DFT results

With DFT-r2SCAN, we obtain for Sr3Ag4Al4 [I-43m] a plasma frequency of 2.62 eV, a rms Fermi velocity of 2.57 ×10⁵ m/s and a resistivity times mean free path of 20.0 ×10⁻¹⁶ Ω m².
With vdW-DF-cx, we obtain for In substituting for Ca in rock-salt CaO [Fm-3m] (1 in 27) a net spin moment of the cell of 0.996 μB and a largest spin moment on one atom of 0.329 μB.